Calculated properties

monoclinic CrSeI (P2<sub>1</sub>/m) / HSE12s (remark: another spin order may be lower) / magnetic moment per formula unit: 3.0 μB
MnPdSO6 (P-31c) / r²SCAN+U / magnetic moment per formula unit: 0.00 μB
monoclinic Mn<sub>6</sub>Pt<sub>2</sub>Fe (C2/m) / r2SCAN (remark: not the ground state) / magnetic moment per formula unit: 26.86 μB
orthorhombic Al<sub>7</sub>Pt<sub>4</sub>Lu<sub>3</sub> (Immm) / r2SCAN / magnetic moment per formula unit: 0.00 μB
trigonal ScZnO (P-3) / r2SCAN (remark: the magnetic order is undecided) / magnetic moment per formula unit: 0.07 μB
D019 Co<sub>3</sub>Mo (P6<sub>3</sub>/mmc) / OFR2 (remark: other calculations of this phase find no net moment) / magnetic moment per formula unit: 1.13 μB
cubic NbLi<sub>3</sub>S<sub>4</sub> (Pm-3m) / r2SCAN / magnetic moment per formula unit: 0.39 μB
Ta24Os5Ir3 (Im-3) / r2SCAN / magnetic moment per formula unit: 0.00 μB